Calculated properties

Si3Ge(210) [diamond structure (310)]/NaBr(100) stack by r2SCAN+rVV10 with HSE06 band edges -> valence-band offset (Si3Ge minus NaBr) 2.81 eV, conduction-band offset (Si3Ge minus NaBr) -1.70 eV